Computed values

Compound & Symmetry & Functional & Remark & Net moment [μB per formula unit] \\
\hline
γ′-Fe4N & Pm-3m & r2SCAN & - & 10.9 \\
SrScPt & P4/nmm & r2SCAN+rVV10 & - & 0.00 \\
InAl3Bi3As & R3m & r2SCAN & - & 0.00 \\
W15Co & Pm-3m & PBEsol & another spin order may be lower & 1.75 \\
FeNiZn2 & P4/mmm & r2SCAN & - & 2.53 \\
Ti2Be2Ga & Cmmm & r2SCAN & - & 0.00 \\
RuAl3 & Pm-3m & r2SCAN & - & 0.00 \\
CuGeAsSe & R3m & r2SCAN & - & 0.00 \\
TaNi3Ga2 & P-3m1 & r2SCAN & - & 0.00 \\
PbTi2O6 & C2/m & HSE06 & - & 0.00 \\
Ga2AlSb3 & Imm2 & r2SCAN & - & 0.00 \\
Sc3SbTe2 & R-3m & r2SCAN+rVV10 & - & 0.00 \\
NdCuSi & P63/mmc & WC & other calculations of this phase find no net moment & 3.32 \\
Co4Pd3Fe2 & C2/m & r2SCAN & another spin order may be lower & 14.65 \\
Rb2NaMnH6 & P-3m1 & AM05 & another spin order may be lower & 2.0 \\
Sc2ZrC2 & R-3m & r2SCAN & - & 0.00 \\
Ti2RuNi2Pt5 & P4/mmm & r2SCAN+rVV10 & another spin order may be lower & 2.79 \\
Mg3RuO5 & Pmmm & r2SCAN & the magnetic order is undecided & 2.00 \\
Ni2MnSe6 & C2/m & r2SCAN+rVV10 & - & 3.20 \\
CoAs2P & Immm & r2SCAN+rVV10 & - & 0.00 \\
Rh5Cu2Ga3 & R-3m & r2SCAN & - & 0.00 \\
Ni9AuSi2 & P4/mmm & PBEsol+SOC & another spin order may be lower & 1.19 \\
MgAl2O(BO3)2 & R-3 & HSE06 & - & 0.00 \\
PdNi & P-3m1 & revPBE & another spin order may be lower & 1.00 \\
BaBe2P2 & I4/mmm & r2SCAN+rVV10 & - & 0.00 \\
Fe2ZnSi & P4/mmm & PBEsol & another spin order may be lower & 1.35 \\
CsErS2 & R-3m & PBEsol & other calculations of this phase find no net moment & 3.0 \\
TaFe2 & P63/mmc & PBEsol & - & 2.38 \\
zinc fluosilicate (ZnSiF6) & R-3 & r2SCAN & - & 0.00 \\
Sr6LaCr(BO3)6 & R-3 & HSE06 & the magnetic order is undecided & 3.00 \\
Cs2ThO3 & P63/mcm & r2SCAN & - & 0.00 \\
Cs2Pu2Cl7 & Cmmm & r2SCAN+rVV10 & - & 11.0 \\